Calculations on Sr6Au2NS in P21/c with r2SCAN+rVV10 yield an energy above hull of 95 meV/atom, a cohesive energy of 3.67 eV/atom, a states at Fermi level of 0.63 per eV per atom, an unenhanced Sommerfeld coefficient of 14.8 mJ/(mol K²), a density of 5.35 g/cm³ and a formation energy with spin-orbit coupling of -0.954 eV/atom.
With r²SCAN, we obtain for VWIr6 in P4/mmm an energy above hull of 30 meV/atom, a cohesive energy of 7.35 eV/atom, a states at Fermi level of 0.50 per eV per atom, an unenhanced Sommerfeld coefficient of 9.36 mJ/(mol K²), a density of 20.34 g/cm³ and a formation energy with spin-orbit coupling of -0.426 eV/atom.
Calculations on Gd2IrO6 in P2_12_12_1 with r²SCAN yield a vibrational entropy (50 K) of 17.1 J/(mol K), a vibrational entropy (100 K) of 55.8 J/(mol K), a vibrational entropy (200 K) of 132.3 J/(mol K), a vibrational entropy (298 K) of 196.2 J/(mol K), a vibrational entropy (600 K) of 333.0 J/(mol K) and a vibrational entropy (1000 K) of 442.8 J/(mol K).
With r²SCAN, we obtain for Mg3Ag6Al2 in P-1 an energy above hull of 67 meV/atom, a cohesive energy of 2.78 eV/atom, a states at Fermi level of 0.25 per eV per atom, an unenhanced Sommerfeld coefficient of 6.4 mJ/(mol K²) and a density of 6.59 g/cm³.
With r²SCAN, we obtain for ScMgGa2 in Cmcm an energy above hull of 47 meV/atom, a cohesive energy of 3.30 eV/atom, a states at Fermi level of 0.41 per eV per atom, an unenhanced Sommerfeld coefficient of 3.88 mJ/(mol K²) and a density of 4.46 g/cm³.
With r²SCAN, we obtain for Hf2Zr4C3S3 in C2/c an energy above hull of 1 meV/atom, a cohesive energy of 7.13 eV/atom, a states at Fermi level of 0.16 per eV per atom, an unenhanced Sommerfeld coefficient of 4.7 mJ/(mol K²), a density of 7.73 g/cm³ and a formation energy with spin-orbit coupling of -1.531 eV/atom.
With GGA-PBEsol, we obtain for HfGeO4 in I4_1/amd a lowest optical phonon at the zone centre (negative if imaginary) of 100.1 cm⁻¹, a mean electronic relative permittivity of 4.308, a mean linear thermal expansion coefficient at 300 K of 2.451 10⁻⁶/K, a mean Grüneisen parameter at 300 K of 0.596, a heat capacity at constant pressure at 300 K of 110.22 J/(mol K) and an entropy at 298.15 K of 109.98 J/(mol K).
With r²SCAN, we obtain for Y3Rh3InSn2 in Amm2 an energy above hull of 6 meV/atom, a cohesive energy of 5.09 eV/atom, a states at Fermi level of 0.74 per eV per atom, an unenhanced Sommerfeld coefficient of 15.66 mJ/(mol K²), a density of 8.14 g/cm³ and a formation energy with spin-orbit coupling of -0.907 eV/atom.
Calculations on PtCu2 in I41/amd with r²SCAN yield an energy above hull of 8 meV/atom, a cohesive energy of 4.65 eV/atom, a states at Fermi level of 0.50 per eV per atom, an unenhanced Sommerfeld coefficient of 3.51 mJ/(mol K²), a density of 13.88 g/cm³ and a formation energy with spin-orbit coupling of -0.148 eV/atom.
With r²SCAN, we obtain for CaYRh2 in Fm-3m an energy above hull of 33 meV/atom, a cohesive energy of 4.88 eV/atom, a states at Fermi level of 0.35 per eV per atom, an unenhanced Sommerfeld coefficient of 3.28 mJ/(mol K²) and a density of 7.09 g/cm³.
Calculations on TiNbCo4 in Pmma (SL with (m, n) = (2, 2)) with PBEsol+DMFT yield an electronic heat capacity coefficient γ of 37.410 mJ/(mol K²).
Calculations on Cr2MoVN4 in P-6m2 (P-6m2 ordering, 9% unlike pairs) with PBEsol+DMFT yield an electronic heat capacity coefficient γ of 16.072 mJ/(mol K²).
With r2SCAN+rVV10, we obtain for a-Si0.58Ca0.16Ti0.15Al0.11O1.78 (remark: a learned potential made the glass) a vibrational entropy at 300 K of 1.86 k_B per atom and a zero-point energy of 93.1 meV/atom.
Calculations on Sc5Bi3S in P6_3/mcm with r²SCAN yield an energy above hull of 18 meV/atom, a cohesive energy of 4.38 eV/atom, a states at Fermi level of 0.67 per eV per atom, an unenhanced Sommerfeld coefficient of 14.22 mJ/(mol K²), a density of 7.24 g/cm³ and a formation energy with spin-orbit coupling of -1.023 eV/atom.
With r²SCAN, we obtain for PrBC in P2_12_12_1 an energy above hull of 0.0 meV/atom, a states at Fermi level of 0.25 per eV per atom, an unenhanced Sommerfeld coefficient of 1.77 mJ/(mol K²) and a density of 6.00 g/cm³.
With r²SCAN, we obtain for Sr5Cu3 in I4/mcm an energy above hull of 80 meV/atom, a cohesive energy of 2.56 eV/atom, a states at Fermi level of 0.54 per eV per atom, an unenhanced Sommerfeld coefficient of 10.16 mJ/(mol K²) and a density of 3.95 g/cm³.
With r2SCAN+rVV10, we obtain for CuCdAlTe3 in Cm a vibrational entropy (50 K) of 44.4 J/(mol K), a vibrational entropy (100 K) of 103.8 J/(mol K), a vibrational entropy (200 K) of 189.0 J/(mol K), a vibrational entropy (298 K) of 244.2 J/(mol K), a vibrational entropy (600 K) of 346.2 J/(mol K) and a vibrational entropy (1000 K) of 422.4 J/(mol K).
With r²SCAN, we obtain for TaV in Cmcm an energy above hull of 40 meV/atom, a cohesive energy of 6.38 eV/atom, a states at Fermi level of 0.70 per eV per atom, an unenhanced Sommerfeld coefficient of 3.30 mJ/(mol K²), a density of 12.16 g/cm³ and a formation energy with spin-orbit coupling of -0.072 eV/atom.
Calculations on Ta2Sn in I4/mmm with GGA-PBEsol yield an entropy at 298.15 K of 111.60 J/(mol K).
Calculations on LaNbVSi2C in P4/mmm (1 + 1 superlattice) with PBEsol+DMFT yield an electronic heat capacity coefficient γ of 11.736 mJ/(mol K²).
Calculations on Hf5ZrC4 in C2/m with r2SCAN, harmonic yield a ratio of the lowest phonon gap's upper edge to its lower (1 if there is no gap) by r2SCAN of 1.79, a zero-point energy by r2SCAN of 57.2 meV per atom and a vibrational entropy at 298 K by r2SCAN of 241 J/(mol K).
Calculations on La2AgZn4Si3 in P-4m2 with r²SCAN yield an energy above hull of 42 meV/atom, a cohesive energy of 3.53 eV/atom, a states at Fermi level of 0.24 per eV per atom, an unenhanced Sommerfeld coefficient of 5.6 mJ/(mol K²) and a density of 6.40 g/cm³.
With PBEsol+DMFT, we obtain for CrB-type VB (-2.25% axial strain in the [100] direction) an electronic heat capacity coefficient γ of 1.720 mJ/(mol K²).
With r²SCAN, we obtain for CuPdPtS4 in Imma an energy above hull of 32 meV/atom, a cohesive energy of 4.02 eV/atom, a states at Fermi level of 0.24 per eV per atom, an unenhanced Sommerfeld coefficient of 3.92 mJ/(mol K²), a density of 6.60 g/cm³ and a formation energy with spin-orbit coupling of -0.380 eV/atom.